Simulation summary

crystal; space group; method; result; experimental value
HfB2O5; P21/c; GW (G₀W₀@r2SCAN); "calculated Eg (direct) 7.31 eV; Z factor at the valence band edge 0.80; quasiparticle weight at the conduction band minimum 0.83; calculated Eg^SOC 7.18 eV; calculated minimum direct band gap with spin-orbit coupling 7.30 eV"; -
RbSb; P2_12_12_1, no. 19; BLYP; calculated Eg (direct) 0.48 eV; band gap = 0.88 eV